Calculated properties

r²SCAN+U gives Ca$_{3}$Mn$_{2}$W$_{2}$O$_{12}$ (P1) (remark: Some of its fitted couplings may be false, so none of these values can be relied on) an antiferromagnetic transition temperature of 22 K, a T$_{MF}$ of 35 K and a Θ$_{CW}$ of -37 K.
r²SCAN+U predicts that Sr$_{3}$CrTi$_{2}$O$_{9}$ (C2/m) has an antiferromagnetic transition temperature of 30 K, a T$_{MF}$ of 56 K, a Θ$_{CW}$ of -57 K, a bandwidth of the spin-wave dispersion of 15 meV, a highest magnon speed of 10 km/s and a velocity of the slowest spin waves of 1.4 km/s.